Simulation summary

GaP/Al0.6875In0.3125P interface (substrate: Al0.25Ga0.75P(001)) by HSE06+SOC => conduction-band edge of Al0.6875In0.3125P above that of GaP -0.431 eV, valence-band edge of GaP above that of Al0.6875In0.3125P 0.226 eV, theoretical band gap E_g of GaP 2.20 eV, theoretical band gap E_g of Al0.6875In0.3125P 2.00 eV
β-Ga1.75In0.25O3/β-Ga1.75Al0.25O3 interface (substrate: β-Ga1.75In0.25O3(001)) by a dielectric-dependent hybrid+SOC => conduction-band edge of β-Ga1.75Al0.25O3 above that of β-Ga1.75In0.25O3 0.282 eV, theoretical band gap E_g of β-Ga1.75In0.25O3 4.74 eV, theoretical band gap E_g of β-Ga1.75Al0.25O3 4.96 eV
Ga0.6875In0.3125As/Ga0.5625In0.4375As interface (substrate: Ga0.5625In0.4375As(001)) by HSE06+SOC => conduction-band edge of Ga0.5625In0.4375As above that of Ga0.6875In0.3125As -0.022 eV, valence-band edge of Ga0.6875In0.3125As above that of Ga0.5625In0.4375As 0.047 eV, theoretical band gap E_g of Ga0.6875In0.3125As 0.685 eV, theoretical band gap E_g of Ga0.5625In0.4375As 0.710 eV
In0.625Al0.375P/ZnSe on GaAs(110) by HSE06+SOC (remark: this method failed a lab check: barrier for electrons) => conduction-band edge of ZnSe above that of In0.625Al0.375P -0.137 eV